Calculated properties

* K14(Se3)(PO4)4 in P1: DFT (r2SCAN) magnetization M 0.00 μ_B/atom
* Y2MnPd9 in P4/mmm, No. 123: DFT (r2SCAN) magnetization M 0.00 μ_B/atom